Calculated properties

We ran r²SCAN+rVV10 on CsNaAg2Po2 (P-3m1) and found that its energy offset between the first and second valence bands is 0.00 eV.

When K3Ag3CdBr8 (R-3m) is calculated with r²SCAN+rVV10, the energy offset between the first and second valence bands is 0.00 eV.

When CuAuAl₂Te₄ (I4̄) is calculated with r²SCAN+rVV10, the energy offset between the first and second valence bands is 0.01 eV.

When C₁₄H₁₆N₂O₆Zn (P1̄) is calculated with r²SCAN+rVV10, the energy offset between the first and second valence bands is 0.17 eV.

We ran r2SCAN on Zn₃Se₂S (Cc) and found that its energy offset between the first and second valence bands is 0.00 eV.

When Fr₂BrCl₇ (I4/mmm) is calculated with r²SCAN+rVV10, the energy offset between the first and second valence bands is 0.09 eV.

We ran r²SCAN+rVV10 on Cs₂TlSb (P2₁/m) and found that its energy offset between the first and second valence bands is 0.04 eV.

When MgGe₂Se₃ (Immm) is calculated with r2SCAN, the energy offset between the first and second valence bands is 1.81 eV.

We ran r2SCAN on thiogallate-type cadmium thioaluminate and found that its energy offset between the first and second valence bands is 0.04 eV.

When K₆HBr₅ (C2/m) is calculated with r²SCAN+rVV10, the energy offset between the first and second valence bands is 1.30 eV.

When C₁₃H₁₃FN₂O₃ (P1̄) is calculated with r²SCAN+rVV10, the energy offset between the first and second valence bands is 0.25 eV.

We ran r2SCAN on Li2Ti2Pt2GaAl (P-4m2) and found that its energy offset between the first and second valence bands is 0.01 eV.

When InAlF4 (I4/mcm) is calculated with r2SCAN, the energy offset between the first and second valence bands is 0.73 eV.

We ran r2SCAN on Mg₆HfS₈ (Fm3̄m) and found that its energy offset between the first and second valence bands is 0.00 eV.

When C₅H₇N₃OS₂ (P1̄) is calculated with r²SCAN+rVV10, the energy offset between the first and second valence bands is 0.25 eV.

When MgZn₂F₆ (P4₂/mnm) is calculated with r2SCAN, the energy offset between the first and second valence bands is 0.00 eV.

When Ca₃Zr₂SnN₆ (C2/m) is calculated with r2SCAN, the energy offset between the first and second valence bands is 0.00 eV.

When C₄H₁₀AuO₂PSe₂ (Iba2) is calculated with r²SCAN+rVV10, the energy offset between the first and second valence bands is 1.00 eV.

We ran r²SCAN+rVV10 on LiInSnCl6 (P-31c) and found that its energy offset between the first and second valence bands is 0.63 eV.

When NH₄AgMoS₄ (I4̄) is calculated with r²SCAN+rVV10, the energy offset between the first and second valence bands is 0.04 eV.

When KAlSb₄ (Pnma) is calculated with r²SCAN+rVV10, the energy offset between the first and second valence bands is 0.00 eV.

When tetragonal cesium tin bromide is calculated with r²SCAN+rVV10, the energy offset between the first and second valence bands is 1.89 eV.

When Rb₂Sn(OH)₆ (rubidium hexahydroxostannate) (R3̄) is calculated with r2SCAN, the energy offset between the first and second valence bands is 0.00 eV.

When Cs4Ca3Cl10 (I4/mmm) is calculated with r²SCAN+rVV10, the energy offset between the first and second valence bands is 0.00 eV.

When Y₃TaO₇ (Cmcm) is calculated with r2SCAN, the energy offset between the first and second valence bands is 0.09 eV.

When K₂Ag₂ThS₄ (C2/m) is calculated with r²SCAN+rVV10, the energy offset between the first and second valence bands is 0.47 eV.

We ran r2SCAN on Li₅La₅Si₄N₁₂ (P4̄b2) and found that its energy offset between the first and second valence bands is 0.00 eV.

When BiSbTe₂S (R3m) is calculated with r²SCAN+rVV10, the energy offset between the first and second valence bands is 0.87 eV.

We ran r²SCAN+rVV10 on DyTmAg₂Te₄ (Cmm2) and found that its energy offset between the first and second valence bands is 0.16 eV.

When Cu₂HgSiTe₂S₂ (C2) is calculated with r2SCAN, the energy offset between the first and second valence bands is 0.08 eV.

We ran r²SCAN+rVV10 on AgHg₂Br₅ (Cm) and found that its energy offset between the first and second valence bands is 0.29 eV.

We ran r²SCAN+rVV10 on RbTl₂YCl₆ (R3) and found that its energy offset between the first and second valence bands is 0.16 eV.